{"compound": "silver aluminum sulfide Ag3Al5S9", "space_group": "C2", "system": "(26-1) surface", "method": "r²SCAN+rVV10", "surface energy γ [J/m^2]": 0.68}
{"compound": "potassium copper tantalum selenide K2CuTaSe4", "space_group": "Fddd", "system": "(013) surface", "method": "r²SCAN+rVV10", "surface energy γ [J/m^2]": 0.28}
{"compound": "Ca3Lu4O9", "space_group": "R3", "system": "(0001) surface", "method": "r2SCAN meta-GGA", "remark": "may be polar", "surface energy γ [J/m^2]": 1.52}
{"compound": "α-MoSi2 (103) surface", "method": "r2SCAN meta-GGA", "surface energy γ [J/m^2]": 2.42}
{"compound": "yttrium cobalt boride YCo4B", "space_group": "P6/mmm", "system": "(10-11) surface, terminated by half a layer of Y over Co", "method": "r2SCAN meta-GGA", "surface energy γ [J/m^2]": 2.18}
{"compound": "titanium vanadium carbide TiV2C", "space_group": "Cmcm", "system": "(021) surface, terminated by Ti over V", "method": "r2SCAN meta-GGA", "surface energy γ [J/m^2]": 2.57}
{"compound": "HgGa2Po4 (101) surface", "space_group": "I-42m", "system": "film 5.5 angstroms in thickness", "method": "DFT (PBEsol)", "surface energy γ [J/m^2]": 0.36}
{"compound": "Ca-Ni-In compound CaNi2In2", "space_group": "C2/m", "system": "(010) surface, film 11.9 angstroms in thickness", "method": "DFT (PBEsol)", "surface energy γ [J/m^2]": 1.13}
{"compound": "NaAsTe2 (310) surface", "space_group": "I41md", "method": "r2SCAN meta-GGA", "surface energy γ [J/m^2]": 0.23}
{"compound": "B2 ScAl (100) surface", "space_group": "Pm-3m", "method": "r²SCAN+rVV10", "surface energy γ [J/m^2]": 1.76}
{"compound": "Pb3S2Te", "space_group": "C2/c", "system": "(010) surface, 19.5 Å film", "method": "DFT-LDA", "remark": "doubtful: it includes the strain energy of another functional's geometry", "surface energy γ [J/m^2]": 0.43}
{"compound": "Cd4SeS3", "space_group": "P-43m", "system": "(210) surface", "method": "r²SCAN+rVV10", "surface energy γ [J/m^2]": 0.76}
{"compound": "olivine-type CaYGaO4", "space_group": "Pnma", "system": "(121) surface", "method": "r2SCAN meta-GGA", "remark": "may be polar", "surface energy γ [J/m^2]": 1.48}
{"compound": "Ta7WSi16", "space_group": "P222", "system": "(101) surface", "method": "r2SCAN meta-GGA", "surface energy γ [J/m^2]": 1.75}
{"compound": "Pr-Pd-In compound PrPdIn", "space_group": "P-62m", "system": "(20-21) surface", "method": "r2SCAN meta-GGA", "surface energy γ [J/m^2]": 1.06}
{"compound": "Er-Sc-Ni compound ErScNi", "space_group": "Pm", "system": "(010) surface, without spin polarization", "method": "r²SCAN+rVV10", "surface energy γ [J/m^2]": 1.48}
{"compound": "cesium potassium iodide Cs2KI3", "space_group": "P-3m1", "system": "(11-20) surface, film 10.5 angstroms in thickness", "method": "PET-OMat-S (machine-learned potential)", "surface energy γ [J/m^2]": 0.12}
{"compound": "scandium nickel telluride Sc7Ni2Te2", "space_group": "Imm2", "system": "(031) surface", "method": "r2SCAN meta-GGA", "surface energy γ [J/m^2]": 1.04}
{"compound": "melilite-type La2Be2GeO7 (201) surface", "method": "r2SCAN meta-GGA", "surface energy γ [J/m^2]": 1.12}
{"compound": "sodium scandium arsenide Na4ScAs", "space_group": "P4/nmm", "system": "(110) surface", "method": "r2SCAN meta-GGA", "surface energy γ [J/m^2]": 0.34}
{"compound": "Zr3In", "space_group": "I4/mmm", "system": "(114) surface", "method": "r2SCAN meta-GGA", "surface energy γ [J/m^2]": 1.75}
{"compound": "ZrSn3O8", "space_group": "P-421m", "system": "(101) surface", "method": "r2SCAN meta-GGA", "surface energy γ [J/m^2]": 1.49}
{"compound": "Tl2Sn2TeS4 (010) surface", "space_group": "C2/c", "method": "r²SCAN+rVV10", "surface energy γ [J/m^2]": 0.35}
{"compound": "koutekite (Cu5As2)", "system": "(121) surface", "method": "r2SCAN meta-GGA", "surface energy γ [J/m^2]": 0.50}
{"compound": "Sr-Pt-Cd compound Sr3Pt4Cd7", "space_group": "Immm", "system": "(013) surface", "method": "r2SCAN meta-GGA", "surface energy γ [J/m^2]": 0.76}
{"compound": "Fe-Co-Ni compound FeCo5Ni2", "space_group": "I4/mmm", "system": "(100) surface, film 8.7 angstroms in thickness", "method": "r2SCAN meta-GGA", "surface energy γ [J/m^2]": 2.43}
{"compound": "BaSrMgP2", "space_group": "Cmc21", "system": "(150) surface", "method": "r²SCAN+rVV10", "surface energy γ [J/m^2]": 0.88}
{"compound": "Li3Cd6In3Te4Se8 (110) surface", "space_group": "P-4", "method": "r²SCAN+rVV10", "surface energy γ [J/m^2]": 0.47}
{"compound": "cobalt zinc boride Co7ZnB4", "space_group": "Amm2", "system": "(100) surface", "method": "r2SCAN meta-GGA", "surface energy γ [J/m^2]": 2.54}
{"compound": "CaAl2Te4", "space_group": "P4/nbm", "system": "(100) surface, 12.0 Å film", "method": "GAM", "surface energy γ [J/m^2]": 0.11}
{"compound": "YSb3Te6", "space_group": "P21/m", "system": "(001) surface", "method": "r²SCAN+rVV10", "surface energy γ [J/m^2]": 0.29}
{"compound": "Sm(NH2SO3)3·H2O", "space_group": "P-1", "system": "(010) surface, ending in H over N", "method": "r²SCAN+rVV10", "surface energy γ [J/m^2]": 0.21}